{"compound": "S2Se4Sn2Ta", "space_group": "Cm", "method": "LDA", "conventional cell volume (18 atoms) [Å³]": 428.8}
{"compound": "β-Y2Si2O7", "space_group": "C2/m", "method": "PET-MAD-S 1.6+D3(BJ) (machine-learned potential)", "conventional cell volume (22 atoms) [Å³]": 284.6, "volume per atom [Å³]": 12.94}
{"compound": "ordered Ga0.5Al0.5As0.5P0.5", "space_group": "R3m", "method": "r²SCAN", "conventional cell volume (hexagonal axes) [Å³]": 258.7, "number of atoms in the cell": 12}
{"compound": "Ag2Li10O7", "space_group": "I-4m2", "method": "r²SCAN", "conventional cell volume [Å³]": 355.7, "number of atoms in the cell": 38, "volume per atom [Å³]": 9.360}
{"compound": "rock-salt hafnium nitride", "method": "GGA-PBE", "conventional cell volume [Å³]": 93.72, "number of formula units Z": 4}
{"compound": "BeCdSSe", "space_group": "P3m1", "method": "GGA-PBE", "conventional cell volume [Å³]": 85.52, "number of formula units Z": 1}
{"compound": "Cd8Se3Te5", "space_group": "Pm", "method": "LDA", "conventional cell volume [Å³]": 494.1, "number of formula units Z": 1, "volume per atom [Å³]": 30.88}
{"compound": "KLi2Te2", "space_group": "I4/mmm", "method": "GGA-PBE", "conventional cell volume (Z = 2) [Å³]": 285.3}
{"compound": "Cu3Pt", "space_group": "Pmmm", "method": "r²SCAN", "conventional cell volume [Å³]": 50.14, "number of formula units Z": 1}
{"compound": "AlAs3GaIn2Sb", "space_group": "Pmm2", "method": "PET-OMat-S (machine-learned potential)", "conventional cell volume [Å³]": 224.2, "number of formula units Z": 1, "volume per atom [Å³]": 28.02}
{"compound": "C2Na2O6Zn", "space_group": "R-3", "method": "r²SCAN", "conventional cell volume (hexagonal axes) [Å³]": 341.9, "number of formula units Z": 3, "volume per atom [Å³]": 10.36}
{"compound": "AuS3SrY", "space_group": "P21/m", "method": "PET-OMAD-S (machine-learned potential)", "conventional cell volume (12 atoms) [Å³]": 272.6, "volume per atom [Å³]": 22.72}
{"compound": "rock-salt strontium telluride", "space_group": "Fm-3m", "method": "PET-OMat-S (machine-learned potential)", "conventional cell volume [Å³]": 304.3, "number of atoms in the cell": 8}
{"compound": "Ag4Hg3Se9Sn2", "space_group": "P1", "method": "r2SCAN+rVV10", "conventional cell volume (18 atoms) [Å³]": 484.7}
{"compound": "F4RbRh", "space_group": "I4/mcm", "method": "r²SCAN", "conventional cell volume [Å³]": 372.2, "number of atoms in the cell": 24, "volume per atom [Å³]": 15.51}
{"compound": "NaCu3V4O12", "space_group": "Im-3", "method": "r²SCAN", "conventional cell volume [Å³]": 376.8, "number of formula units Z": 2, "volume per atom [Å³]": 9.420}
{"compound": "MgOSc2Zr", "space_group": "P4/mmm", "method": "MACE-MPA-0 (machine-learned potential)", "conventional cell volume (5 atoms) [Å³]": 93.11}
{"compound": "CuF4Rb", "space_group": "P4/mmm", "method": "r²SCAN", "conventional cell volume [Å³]": 89.10, "number of atoms in the cell": 6}
{"compound": "Zn2YSi2", "space_group": "P4/mmm", "method": "LDA", "conventional cell volume (Z = 1) [Å³]": 82.41}
{"compound": "high-pressure cubic palladium(II) fluoride", "method": "HSE", "conventional cell volume [Å³]": 153.6, "number of atoms in the cell": 12, "volume per atom [Å³]": 12.80}
{"compound": "Lu15IrO24", "space_group": "R-3", "method": "r²SCAN", "conventional cell volume (hexagonal axes, 120 atoms) [Å³]": 1663}
{"compound": "Cd8Hg3PbS12", "space_group": "P1", "method": "HSEsol", "conventional cell volume (Z = 1) [Å³]": 609.8}
{"compound": "GaTiZr4", "space_group": "P4/mmm", "method": "HSE", "conventional cell volume [Å³]": 125.4, "number of atoms in the cell": 6}
{"compound": "Li9BiSb2", "space_group": "Immm", "method": "PET-OMAD-S (machine-learned potential)", "conventional cell volume (24 atoms) [Å³]": 419.5}